Calculated properties

[DFT-r2SCAN] Au8AgIn2 in Immm: volume of the unit cell = 417.2 Å³, number of formula units Z = 2
[MACE-MPA-0 (machine-learned potential)] Cu3Ir4Si2 in P-3m1: cell volume (9 atoms) = 116.2 Å³
[SevenNet-0 (machine-learned potential)] monoclinic YSc3Al4Pb4 in Cm: unit cell volume (Z = 2) = 563.1 Å³
[DFT-r2SCAN] Zr4TiNi in P4/mcc: conventional cell volume = 242.3 Å³, number of formula units Z = 2, volume per atom = 20.19 Å³
[DFT-r2SCAN] monoclinic Sr4IrGa in C2/c: unit cell volume (Z = 4) = 815.8 Å³
[r²SCAN+SOC] InPd2Ga in Cmcm: cell volume V (16 atoms) = 257.5 Å³
[DFT-r2SCAN] tetragonal Mg4LaAg in P4/mmm: unit cell volume (6 atoms) = 141.4 Å³
[DFT-r2SCAN] triclinic C14H18Br2I2N2 in P-1: conventional cell volume (Z = 1) = 493.0 Å³
[optB88-vdW] cubic NbFeCoSi in F-43m: unit cell volume = 203.4 Å³, number of formula units Z = 4
[SevenNet-0 (machine-learned potential)] MgSc2N in P63/mmc: volume of the conventional unit cell (8 atoms) = 147.0 Å³
[DFT-PBE] orthorhombic YMn6Al6 in Immm: conventional cell volume = 378.6 Å³, number of formula units Z = 2
[MACE-MPA-0 (machine-learned potential)] Sn5Pb2Si3 in Imm2 (remark: doubtful: it relaxed to a cell whose proportions differ from the given one's by over 8%): cell volume = 632.9 Å³, number of formula units Z = 2, volume per atom = 31.65 Å³